Simulation summary

1. MgIr4Ga3 (P4/mmm): r2SCAN E_above_hull 0.0 meV per atom, cohesion energy 5.37 eV per atom, DOS at EF 0.14 per eV per atom, band value of the electronic specific heat coefficient 2.56 mJ/(mol K²), crystal density 14.97 g/cm^3, formation enthalpy with spin-orbit coupling -0.500 eV per atom
2. BaSr2In (P4mm): r2SCAN E_above_hull 49 meV per atom, cohesion energy 2.30 eV per atom, DOS at EF 0.51 per eV per atom, band value of the electronic specific heat coefficient 4.80 mJ/(mol K²), crystal density 3.74 g/cm^3
3. Ca2ZrRh3 (Cmmm): r2SCAN E_above_hull 32 meV per atom, cohesion energy 4.95 eV per atom, DOS at EF 0.41 per eV per atom, band value of the electronic specific heat coefficient 5.76 mJ/(mol K²), crystal density 7.02 g/cm^3
4. Y6Ge3TeS2 (C2/m): r²SCAN+rVV10 E_above_hull 54 meV per atom, cohesion energy 5.50 eV per atom, DOS at EF 0.15 per eV per atom, band value of the electronic specific heat coefficient 4.3 mJ/(mol K²), crystal density 5.27 g/cm^3, formation enthalpy with spin-orbit coupling -1.591 eV per atom